DFT results

isotropic Eliashberg theory in r²SCAN run on Ti2SiC MAX phase finished: superconducting temperature by isotropic Eliashberg theory in r2SCAN = 0.3 K